Au2 Cu1 Ge4 [R-3m] by r²SCAN+rVV10 → volume of the conventional unit cell (hexagonal axes) 386.7 Å³, number of atoms in the cell 21
La1 O6 Sc2 Y1 [P-6m2] by PBE → conventional cell volume 290.3 Å³, number of atoms in the cell 20